DFT results

MnFe2Ru [P4/mmm, No. 123] | DFT (r2SCAN) | unit cell volume (Z = 1): 50.88 Å³
YMg3Pt2 [Pmc21, No. 26] | DFT (r2SCAN) | unit cell volume (12 atoms): 238.2 Å³
rock-salt ZrN [Fm-3m] | DFT (PBE) | unit cell volume (Z = 4): 96.84 Å³
Sr3CaGa2 [Immm] | DFT (r2SCAN) | unit cell volume (12 atoms): 431.2 Å³
La2Ti2O5S [P4/mmm, No. 123] | DFT (PBEsol) | unit cell volume: 134.4 Å³ | number of atoms in the cell: 10 | volume per atom: 13.44 Å³
In3Ga3Al4P6As4 [Cm, No. 8] | DFT (PBEsol) | unit cell volume: 909.7 Å³ | number of formula units Z: 2
Al4O4TeSe [Cmmm, No. 65] | SevenNet-l3i5 (machine-learned potential) | unit cell volume (20 atoms): 260.9 Å³ | volume per atom: 13.05 Å³
Pb2Si [P3m1, No. 156] | PET-MAD-S 1.6 (machine-learned potential) | unit cell volume: 203.2 Å³ | number of formula units Z: 2
TiNiPd2 [F222, No. 22] | EAM (force field) | unit cell volume (16 atoms): 236.9 Å³
Ga5AlP5Sb [P3m1, No. 156] | DFT (PBEsol) | unit cell volume: 257.2 Å³ | number of atoms in the cell: 12
Pb4CGe3 [P3m1] | MS1 | unit cell volume: 216.2 Å³ | number of formula units Z: 1 | volume per atom: 27.03 Å³
SiGe9 [I-4m2] | AM05 | unit cell volume: 450.1 Å³ | number of atoms in the cell: 20
Ta2HfNbCo6Ga2 [P3m1, No. 156] | DFT (PBE) | unit cell volume: 162.8 Å³ | number of formula units Z: 1 | volume per atom: 13.57 Å³
VCu6Sn6 [Cmmm, No. 65] | DFT (PBE) | unit cell volume: 475.5 Å³ | number of formula units Z: 2
V3NiH8 [Pm-3m, No. 221] | DFT (r2SCAN) | unit cell volume (Z = 1): 76.68 Å³
MnPd3O4 [Cmmm, No. 65] | hybrid DFT (HSE06) | unit cell volume: 201.6 Å³ | number of atoms in the cell: 16
Mg3SeS2 [Cc] | DFT (r2SCAN) | unit cell volume (24 atoms): 571.9 Å³
TeO3 [P6322] | DFT (PBEsol) | unit cell volume (8 atoms): 89.73 Å³ | volume per atom: 11.22 Å³
IrCu6 [R-3m, No. 166] | DFT (r2SCAN) | unit cell volume (hexagonal axes): 252.4 Å³ | number of atoms in the cell: 21
ReRuFeAl [F-43m, No. 216] | DFT (PBEsol) | unit cell volume (16 atoms): 208.9 Å³ | volume per atom: 13.06 Å³
CsRbO2Cl [Cm] | DFT (PBEsol) | unit cell volume: 284.3 Å³ | number of formula units Z: 2 | volume per atom: 28.43 Å³
MnFeCo3Ni3 [Cccm] | DFT (r2SCAN) | unit cell volume (32 atoms): 357.7 Å³
Sb2C6AsF9 [Pm] | r2SCAN+rVV10 | unit cell volume: 247.9 Å³ | number of atoms in the cell: 18 | volume per atom: 13.77 Å³
CaNi2Si2 [I4/mmm, No. 139] | DFT (r2SCAN) | unit cell volume: 151.6 Å³ | number of atoms in the cell: 10 | volume per atom: 15.16 Å³